Calculated properties

* Al3GaC2O2 [Fmm2]: DFT-PBEsol (remark: doubtful) direction-averaged optical dielectric constant 5.835, long-wavelength refractive index n∞ averaged over polarisation directions 2.416
* C3H5N2NaO4S [P2_1/c]: r2SCAN+rVV10 minimum Na–O interatomic distance 2.31 angstrom